DFT results

crystal, space group, theory, result
rhombohedral CF₂La₂, R3̄m, r2SCAN+D3(BJ), conventional cell volume (hexagonal axes) 275.9 Å³; number of formula units Z 3
Sr3Al3N5, P-1, r2SCAN, cell volume V 322.3 Å³; number of formula units Z 2
1T-hafnium disulphide, P3̄m1, LDA, conventional cell volume (3 atoms) 62.08 Å³
orthorhombic AsPd₂SnSr, Fmm2, PET-MAD-S 1.6 (machine-learned potential), volume of the unit cell 435.6 Å³; number of formula units Z 4; volume per atom 21.78 Å³
trigonal AsCl₃I₃Sb, P3, PBE+D3(BJ), volume of the conventional unit cell (Z = 1) 276.5 Å³
orthorhombic Co₂Cu₂In₃Sn, Pmm2, PBEsol, cell volume (8 atoms) 132.1 Å³
defect chalcopyrite ZnGa2Se4, I-4, PBE, cell volume (14 atoms) 351.7 Å³
hexagonal Rh₅Y, P6/mmm, r2SCAN+rVV10, unit-cell volume (6 atoms) 98.76 Å³
InAlAs2, R3m, r2SCAN+rVV10, volume of the conventional unit cell (hexagonal axes) 303.6 Å³; number of atoms in the cell 12
orthorhombic Ge₂InMg₃Pd₂Ru, Amm2, r2SCAN+rVV10+SOC, unit cell volume (18 atoms) 299.6 Å³
triclinic As₂GeO₇Si, P1, r2SCAN+rVV10, volume of the unit cell (Z = 1) 171.3 Å³
SrCaZr2O6, Pmn21, PET-MAD-S 1.6 (machine-learned potential), unit cell volume 267.7 Å³; number of formula units Z 2